We ran r2SCAN, from the optical spectrum on SrGaC₃ (space group P6/mmm) and found that its plasma energy of the free electrons is 3.83 eV.